Simulation summary

According to DFT-HSE06, a silicon-for-vanadium substitution (Si_V) in K3VO3S (P21/m) has a trap level Et − Ev (-1/0) of 0.99 eV and a trap depth Ec − Et (-1/0) of 3.35 eV.
At the DFT-r2SCAN level, Ag2InAl2 (P4/mbm) shows a principal EFG component Vzz at the Al site of 1.39 ×10²¹ V/m², an Al-site field-gradient asymmetry parameter of 0.74, an Al quadrupolar coupling constant CQ (absolute value) of 4.94 MHz and a maximum aluminum nuclear quadrupole resonance (NQR) frequency of 1.37 MHz.